First-principles data

Formula & Symmetry & Functional & Hyperbolic window width ΔE [eV] & Chroma & Lightness L* & a* & b* component in CIE L*a*b* color space & Total solar absorptance of a smooth, flat surface [%] \\
\hline
cubic ScPtBi & F$\bar{4}$3m, no. 216 & r²SCAN+rVV10 & 0.00 & 3 & 75.5 & 2 & -3 & 54 \\